PtCoSe4 in No. 12 by PET-OMat-S (machine-learned potential) (remark: doubtful: it includes the strain energy of another functional's geometry) -> configurational energy (P2/m ordering taken as zero) 0.820 meV/atom